Calculated properties

DFT (r2SCAN) predicts that LiCuAg3Zn4 in Imm2 has a longest Li–neighbour distance in the first coordination sphere of 2.813 angstrom.